First-principles data

DFT-r2SCAN gives a neutral As vacancy (site 1 of 2) in K2As3 (Fmmm) (30-atom cell) a net spin magnetization integrated over the cell of 1 μB and a maximum local spin moment of 0.156 μB. r²SCAN+rVV10 gives C2H18N8O8P2 (P-1) a hole effective mass at 4° from the b axis of 1.8 m_0 and a m$_{h}$* (5° from a) of 3.2 m_0. r²SCAN+rVV10 with HSE06 band edges predicts that Fm-3m Au(100) on Pm-3m TlBr(110), fit 3 (remark: this method failed a lab check: a barrier's change between two metals on one substrate) has an n-SBH of 0.496 eV and a p-SBH of 1.35 eV. DFT-r2SCAN predicts that monoclinic Ca$_{3}$CdZn$_{2}$N$_{2}$As$_{2}$ (Pm, No. 6) has a ρ$_{calc}$ of 4.765 g/cm3, a nearest-neighbor distance averaged over all atoms of 2.213 angstrom, a cell parameter a of 6.677 angstrom, a cell length b of 3.823 angstrom, a lattice parameter c of 7.735 angstrom and an interaxial angle β in the conventional cell of 107.1 degrees. DFT-r2SCAN gives α-NaN$_{3}$ a min. NN distance for Na of 2.438 angstrom. r²SCAN+U gives orthorhombic La$_{3}$UO$_{7}$ (Cmcm, No. 63) a formation energy relative to the convex hull of 0.0 meV per atom and a ρ$_{calc}$ of 7.12 g/cm3. DFT-r2SCAN predicts that orthorhombic YRuRh (Imma, No. 74) has a width of the hyperbolic frequency range of 0.00 eV and a mean imaginary part of the interband dielectric function from 800 to 2500 nm of 49. r²SCAN+rVV10 predicts that the PdAs$_{2}$(100) [Pa-3]/Zn(0001) [P6$_{3}$/mmc] interface has a W$_{sep}$ of 1.18 J m⁻², a shortest interatomic distance across the interface of 2.46 angstrom and a work function of PdAs$_{2}$ minus that of Zn of 0.90 eV. r²SCAN+rVV10 predicts that amorphous ZrO$_{2}$-HfO$_{2}$-Ta$_{2}$O$_{5}$ (26 mol% HfO$_{2}$ and 4.2 mol% Ta$_{2}$O$_{5}$, balance ZrO$_{2}$) (remark: a learned potential made the glass) has a 300 K min. thermal conductivity (Cahill-Pohl) of 0.97 W/(m·K), a Cahill-Pohl minimum thermal conductivity at high temperature of 1.1 W/(m·K), a longitudinal speed of sound of 5.20 km/s and a transverse acoustic velocity of 2.66 km/s. DFT-r2SCAN gives ZrCuSiAs-type LaZnAsO (1 0 1) (P4/nmm, No. 129) (terminated by La over ZnO, from the bulk band edges) a surface EA of 1.96 eV. DFT-r2SCAN gives a dilute Al impurity in orthorhombic WFeB (Pnma, No. 62) (remark: it replaces Fe) a solution energy at the solubility limit of 1.22 eV and a volume change ΔV of 2.0 Å³ per solute atom. DFT-HSE06 predicts that hexagonal BiCuO$_{2}$ (P6$_{3}$/mmc, No. 194) has a computed min. direct gap of 2.699 eV. r²SCAN+rVV10 predicts that triclinic C$_{18}$H$_{15}$NO$_{3}$ (P-1, No. 2) has a m$_{h}$* (11° from a) of 2.6 m_0, an effective hole mass along a direction tilted 14° from the c axis of 6.7 m_0 and a hole effective mass at 10° from the normal to the ac plane of 23 m_0. r²SCAN with spin–orbit coupling predicts that negative charge carriers (e⁻) in orthorhombic NaGe$_{2}$N$_{3}$ (Cmc2$_{1}$, No. 36) has a thermoelectric power at 300 K and a carrier density of 1e+18 cm⁻³ of -331 μV/K, a thermoelectric power at 300 K and a carrier density of 1e+19 cm⁻³ of -150 μV/K and a thermoelectric power at 300 K and a carrier density of 1e+20 cm⁻³ of -41 μV/K. DFT-r2SCAN gives tetragonal Y$_{5}$RhS$_{4}$ (I4/mmm, No. 139) an elastic shear modulus of 48.7 GPa, an E of 124 GPa, a Poisson ratio (ν) of 0.27, a ρ$_{calc}$ of 5.19 g/cm3, a bulk modulus of 91.1 GPa and a universal elastic anisotropy (A$_{U}$) of 0.95. HSE06 with spin–orbit coupling predicts that electrons in SrCu2F8 (I422) (remark: The electrons are so heavy that they may hop rather than move in bands, which the calculation assumes) has a maximum PF/τ at 300 K of 9.7 ×10¹⁰ W/(m K² s), a maximum PF/τ at 600 K of 9.5 ×10¹⁰ W/(m K² s) and a maximum PF/τ at 900 K of 7.7 ×10¹⁰ W/(m K² s).